## RuPd3Ge2Si2 (P4mm, tetragonal)
r²SCAN results
unit cell volume: 117.0 Å³
number of atoms in the cell: 8